formula, space group, system, method, Sommerfeld parameter γ [mJ/(mol K²)]
RuPt7, "Fm-3m, #225", -, PBEsol+DMFT, 37.512
RuSnPb7, "P-6, #174", -, PBEsol+DMFT, 13.419
Pd5Se(100) slab, "C2/m, #12", d_slab = 11.5 Å, PBEsol+DMFT, 12.270
RuIrO4, I41md, -, PBEsol+DMFT, 10.476